We ran HSE06 on conduction-band electrons in La4Ga2O9 (P2_1/c) and found that its Seebeck coefficient at 600 K (doping 1e+18 per cm³) is -500 μV/K, its Seebeck coefficient at 600 K (doping 1e+19 per cm³) is -305 μV/K and its Seebeck coefficient at 600 K (doping 1e+20 per cm³) is -132 μV/K.
When holes in Sr3ScRhO6 (R-3c) is calculated with HSE06 + spin-orbit coupling, the Seebeck coefficient at 600 K (doping 1e+18 per cm³) is 746 μV/K, the Seebeck coefficient at 600 K (doping 1e+19 per cm³) is 548 μV/K, the Seebeck coefficient at 600 K (doping 1e+20 per cm³) is 351 μV/K and the Seebeck coefficient at 600 K (doping 1e+21 per cm³) is 164 μV/K.
We ran HSE06 + spin-orbit coupling on holes in LaAgSeS (R-3m) and found that its Seebeck coefficient at 600 K (doping 1e+18 per cm³) is 730 μV/K, its Seebeck coefficient at 600 K (doping 1e+19 per cm³) is 532 μV/K, its Seebeck coefficient at 600 K (doping 1e+20 per cm³) is 334 μV/K and its Seebeck coefficient at 600 K (doping 1e+21 per cm³) is 147 μV/K.
We ran r2SCAN + spin-orbit coupling on conduction-band electrons in Mg2SnSiAs4 (I-4) and found that its Seebeck coefficient at 600 K (doping 1e+18 per cm³) is -539 μV/K, its Seebeck coefficient at 600 K (doping 1e+19 per cm³) is -350 μV/K, its Seebeck coefficient at 600 K (doping 1e+20 per cm³) is -195 μV/K and its Seebeck coefficient at 600 K (doping 1e+21 per cm³) is -90 μV/K.
When holes in BaSO4 (Pnma) is calculated with r2SCAN + spin-orbit coupling (remark: The holes are so heavy that they may hop rather than move in bands, which the calculation assumes), the Seebeck coefficient at 600 K (doping 1e+18 per cm³) is 865 μV/K, the Seebeck coefficient at 600 K (doping 1e+19 per cm³) is 667 μV/K, the Seebeck coefficient at 600 K (doping 1e+20 per cm³) is 469 μV/K and the Seebeck coefficient at 600 K (doping 1e+21 per cm³) is 274 μV/K.
When holes in RbSc5Te8 (C2/m) is calculated with r2SCAN + spin-orbit coupling (remark: The undoped crystal's own electrons and holes change the coefficient by 10 μV/K or more up to 10¹⁹ per cm³ at 600 K and up to 10¹⁹ at 900 K, and the second set's often at heavier doping and lower temperature too. Those values hang on the gap, and on giving electrons and holes the same relaxation time. r2SCAN usually makes a gap too narrow. HSE06 gives these bands a gap of 0.71 eV), the Seebeck coefficient at 600 K (doping 1e+18 per cm³) is 210 μV/K, the Seebeck coefficient at 600 K (doping 1e+19 per cm³) is 282 μV/K, the Seebeck coefficient at 600 K (doping 1e+20 per cm³) is 142 μV/K and the Seebeck coefficient at 600 K (doping 1e+21 per cm³) is 33 μV/K.
When electrons in Sb2O3 (Pccn) is calculated with HSE06 + spin-orbit coupling, the Seebeck coefficient at 600 K (doping 1e+18 per cm³) is -554 μV/K, the Seebeck coefficient at 600 K (doping 1e+19 per cm³) is -359 μV/K, the Seebeck coefficient at 600 K (doping 1e+20 per cm³) is -181 μV/K and the Seebeck coefficient at 600 K (doping 1e+21 per cm³) is -62 μV/K.
We ran HSE06 + spin-orbit coupling on conduction-band electrons in Sr4SnSe5 (I4) and found that its Seebeck coefficient at 600 K (doping 1e+18 per cm³) is -664 μV/K, its Seebeck coefficient at 600 K (doping 1e+19 per cm³) is -466 μV/K, its Seebeck coefficient at 600 K (doping 1e+20 per cm³) is -266 μV/K and its Seebeck coefficient at 600 K (doping 1e+21 per cm³) is -68 μV/K.
We ran r2SCAN + spin-orbit coupling on holes in ErVO4 (I41/amd) and found that its Seebeck coefficient at 600 K (doping 1e+18 per cm³) is 819 μV/K, its Seebeck coefficient at 600 K (doping 1e+19 per cm³) is 621 μV/K, its Seebeck coefficient at 600 K (doping 1e+20 per cm³) is 423 μV/K and its Seebeck coefficient at 600 K (doping 1e+21 per cm³) is 234 μV/K.
When electrons in Cu2InGaS4 (I-4) is calculated with r2SCAN + spin-orbit coupling (remark: The undoped crystal's own electrons and holes change the coefficient by 10 μV/K or more up to 10¹⁸ per cm³ at 900 K, and the second set's often at heavier doping and lower temperature too. Those values hang on the gap, and on giving electrons and holes the same relaxation time. r2SCAN usually makes a gap too narrow. HSE06 gives these bands a gap of 1.67 eV), the Seebeck coefficient at 600 K (doping 1e+18 per cm³) is -340 μV/K, the Seebeck coefficient at 600 K (doping 1e+19 per cm³) is -162 μV/K and the Seebeck coefficient at 600 K (doping 1e+20 per cm³) is -55 μV/K.
We ran HSE06 + spin-orbit coupling on conduction-band electrons in AgBi2Se3Cl (P2_1/m) and found that its Seebeck coefficient at 600 K (doping 1e+18 per cm³) is -531 μV/K, its Seebeck coefficient at 600 K (doping 1e+19 per cm³) is -340 μV/K, its Seebeck coefficient at 600 K (doping 1e+20 per cm³) is -182 μV/K and its Seebeck coefficient at 600 K (doping 1e+21 per cm³) is -54 μV/K.
When conduction-band electrons in Ag2Ga2TeS3 (C2) is calculated with r2SCAN + spin-orbit coupling, the Seebeck coefficient at 600 K (doping 1e+18 per cm³) is -351 μV/K, the Seebeck coefficient at 600 K (doping 1e+19 per cm³) is -168 μV/K and the Seebeck coefficient at 600 K (doping 1e+20 per cm³) is -54 μV/K.
We ran HSE06 + spin-orbit coupling on conduction-band electrons in BaMo2O5(SeO3)2 (Cmc2_1) and found that its Seebeck coefficient at 600 K (doping 1e+18 per cm³) is -700 μV/K, its Seebeck coefficient at 600 K (doping 1e+19 per cm³) is -501 μV/K, its Seebeck coefficient at 600 K (doping 1e+20 per cm³) is -304 μV/K and its Seebeck coefficient at 600 K (doping 1e+21 per cm³) is -110 μV/K.
We ran HSE06 + spin-orbit coupling on holes in Ca2ZrTiSi2O10 (P-1) and found that its Seebeck coefficient at 600 K (doping 1e+18 per cm³) is 783 μV/K, its Seebeck coefficient at 600 K (doping 1e+19 per cm³) is 585 μV/K, its Seebeck coefficient at 600 K (doping 1e+20 per cm³) is 388 μV/K and its Seebeck coefficient at 600 K (doping 1e+21 per cm³) is 201 μV/K.
When conduction-band electrons in NaSr3NbO6 (R-3c) is calculated with r2SCAN + spin-orbit coupling, the Seebeck coefficient at 600 K (doping 1e+18 per cm³) is -747 μV/K, the Seebeck coefficient at 600 K (doping 1e+19 per cm³) is -549 μV/K, the Seebeck coefficient at 600 K (doping 1e+20 per cm³) is -351 μV/K and the Seebeck coefficient at 600 K (doping 1e+21 per cm³) is -158 μV/K.
We ran HSE06 + spin-orbit coupling on holes in YAgSeS (P2_1) and found that its Seebeck coefficient at 600 K (doping 1e+18 per cm³) is 506 μV/K, its Seebeck coefficient at 600 K (doping 1e+19 per cm³) is 310 μV/K, its Seebeck coefficient at 600 K (doping 1e+20 per cm³) is 137 μV/K and its Seebeck coefficient at 600 K (doping 1e+21 per cm³) is 64 μV/K.
We ran HSE06 + spin-orbit coupling on holes in Mg2TeSe (Cm) and found that its Seebeck coefficient at 600 K (doping 1e+18 per cm³) is 660 μV/K, its Seebeck coefficient at 600 K (doping 1e+19 per cm³) is 462 μV/K, its Seebeck coefficient at 600 K (doping 1e+20 per cm³) is 265 μV/K and its Seebeck coefficient at 600 K (doping 1e+21 per cm³) is 74 μV/K.
We ran r2SCAN + spin-orbit coupling on holes in PbBrCl (Pnma) and found that its Seebeck coefficient at 600 K (doping 1e+18 per cm³) is 753 μV/K, its Seebeck coefficient at 600 K (doping 1e+19 per cm³) is 555 μV/K, its Seebeck coefficient at 600 K (doping 1e+20 per cm³) is 358 μV/K and its Seebeck coefficient at 600 K (doping 1e+21 per cm³) is 169 μV/K.
We ran r2SCAN + spin-orbit coupling on conduction-band electrons in Ag2HgSiS4 (Pmn2_1) and found that its Seebeck coefficient at 600 K (doping 1e+18 per cm³) is -388 μV/K, its Seebeck coefficient at 600 K (doping 1e+19 per cm³) is -201 μV/K and its Seebeck coefficient at 600 K (doping 1e+20 per cm³) is -70 μV/K.
When holes in zircon-type TbAsO4 is calculated with r2SCAN + spin-orbit coupling, the Seebeck coefficient at 600 K (doping 1e+18 per cm³) is 842 μV/K, the Seebeck coefficient at 600 K (doping 1e+19 per cm³) is 644 μV/K, the Seebeck coefficient at 600 K (doping 1e+20 per cm³) is 446 μV/K and the Seebeck coefficient at 600 K (doping 1e+21 per cm³) is 250 μV/K.
We ran HSE06 + spin-orbit coupling on conduction-band electrons in Ta2Ru3Sn2 (R3m) and found that its Seebeck coefficient at 600 K (doping 1e+18 per cm³) is -547 μV/K, its Seebeck coefficient at 600 K (doping 1e+19 per cm³) is -351 μV/K, its Seebeck coefficient at 600 K (doping 1e+20 per cm³) is -168 μV/K and its Seebeck coefficient at 600 K (doping 1e+21 per cm³) is -58 μV/K.
When conduction-band electrons in Ca2Ta2O7 (Cmc2_1) is calculated with r2SCAN + spin-orbit coupling, the Seebeck coefficient at 600 K (doping 1e+18 per cm³) is -567 μV/K, the Seebeck coefficient at 600 K (doping 1e+19 per cm³) is -370 μV/K, the Seebeck coefficient at 600 K (doping 1e+20 per cm³) is -179 μV/K and the Seebeck coefficient at 600 K (doping 1e+21 per cm³) is -49 μV/K.
We ran r2SCAN + spin-orbit coupling on holes in Zn2Sn2As3P (C2) (remark: The undoped crystal's own electrons and holes change the coefficient by 10 μV/K or more up to 10¹⁸ per cm³ at 600 K and up to 10¹⁹ at 900 K, and the second set's often at heavier doping and lower temperature too. Those values hang on the gap, and on giving electrons and holes the same relaxation time. r2SCAN usually makes a gap too narrow. HSE06 gives these bands a gap of 0.95 eV) and found that its Seebeck coefficient at 600 K (doping 1e+18 per cm³) is 545 μV/K, its Seebeck coefficient at 600 K (doping 1e+19 per cm³) is 361 μV/K, its Seebeck coefficient at 600 K (doping 1e+20 per cm³) is 190 μV/K and its Seebeck coefficient at 600 K (doping 1e+21 per cm³) is 76 μV/K.
We ran r2SCAN + spin-orbit coupling on holes in SnB4O7 (Pmn21) and found that its Seebeck coefficient at 600 K (doping 1e+18 per cm³) is 670 μV/K, its Seebeck coefficient at 600 K (doping 1e+19 per cm³) is 472 μV/K, its Seebeck coefficient at 600 K (doping 1e+20 per cm³) is 280 μV/K and its Seebeck coefficient at 600 K (doping 1e+21 per cm³) is 127 μV/K.
When holes in RuSi2 (Cmce) is calculated with r2SCAN + spin-orbit coupling (remark: The undoped crystal's own electrons and holes change the coefficient by 10 μV/K or more up to 10¹⁸ per cm³ at 900 K, and the second set's often at heavier doping and lower temperature too. Those values hang on the gap, and on giving electrons and holes the same relaxation time. HSE06 gives these bands a gap of 1.13 eV), the Seebeck coefficient at 600 K (doping 1e+18 per cm³) is 380 μV/K, the Seebeck coefficient at 600 K (doping 1e+19 per cm³) is 197 μV/K, the Seebeck coefficient at 600 K (doping 1e+20 per cm³) is 109 μV/K and the Seebeck coefficient at 600 K (doping 1e+21 per cm³) is 81 μV/K.
When holes in Ag3PO4 (Pmn21) is calculated with HSE06 + spin-orbit coupling, the Seebeck coefficient at 600 K (doping 1e+18 per cm³) is 811 μV/K, the Seebeck coefficient at 600 K (doping 1e+19 per cm³) is 613 μV/K, the Seebeck coefficient at 600 K (doping 1e+20 per cm³) is 415 μV/K and the Seebeck coefficient at 600 K (doping 1e+21 per cm³) is 219 μV/K.
When conduction-band electrons in SrPt4P6 (C2/c) is calculated with HSE06 + spin-orbit coupling, the Seebeck coefficient at 600 K (doping 1e+18 per cm³) is -510 μV/K, the Seebeck coefficient at 600 K (doping 1e+19 per cm³) is -315 μV/K, the Seebeck coefficient at 600 K (doping 1e+20 per cm³) is -143 μV/K and the Seebeck coefficient at 600 K (doping 1e+21 per cm³) is -53 μV/K.
We ran HSE06 + spin-orbit coupling on holes in Sb3O4Cl (P2/c) and found that its Seebeck coefficient at 600 K (doping 1e+18 per cm³) is 759 μV/K, its Seebeck coefficient at 600 K (doping 1e+19 per cm³) is 561 μV/K, its Seebeck coefficient at 600 K (doping 1e+20 per cm³) is 363 μV/K and its Seebeck coefficient at 600 K (doping 1e+21 per cm³) is 166 μV/K.
When conduction-band electrons in Al4GeS7 (Pmn2_1) is calculated with r2SCAN + spin-orbit coupling, the Seebeck coefficient at 600 K (doping 1e+18 per cm³) is -689 μV/K, the Seebeck coefficient at 600 K (doping 1e+19 per cm³) is -491 μV/K, the Seebeck coefficient at 600 K (doping 1e+20 per cm³) is -297 μV/K and the Seebeck coefficient at 600 K (doping 1e+21 per cm³) is -124 μV/K.
We ran r2SCAN + spin-orbit coupling on conduction-band electrons in downeyite (SeO2) and found that its Seebeck coefficient at 600 K (doping 1e+18 per cm³) is -681 μV/K, its Seebeck coefficient at 600 K (doping 1e+19 per cm³) is -483 μV/K, its Seebeck coefficient at 600 K (doping 1e+20 per cm³) is -289 μV/K and its Seebeck coefficient at 600 K (doping 1e+21 per cm³) is -124 μV/K.
When conduction-band electrons in SrC2O4·H2O (P-1) is calculated with HSE06 + spin-orbit coupling, the Seebeck coefficient at 600 K (doping 1e+18 per cm³) is -743 μV/K, the Seebeck coefficient at 600 K (doping 1e+19 per cm³) is -544 μV/K, the Seebeck coefficient at 600 K (doping 1e+20 per cm³) is -346 μV/K and the Seebeck coefficient at 600 K (doping 1e+21 per cm³) is -148 μV/K.
We ran HSE06 on holes in LiHoO2 (P2_1/c) and found that its Seebeck coefficient at 600 K (doping 1e+18 per cm³) is 811 μV/K, its Seebeck coefficient at 600 K (doping 1e+19 per cm³) is 612 μV/K, its Seebeck coefficient at 600 K (doping 1e+20 per cm³) is 414 μV/K and its Seebeck coefficient at 600 K (doping 1e+21 per cm³) is 216 μV/K.